| formula | symmetry | theory | E$_{f}$ [eV per atom] |
|---|---|---|---|
| SbBN2 | P-4m2 | PET-MAD-S 1.6 (machine-learned potential) | 0.38 |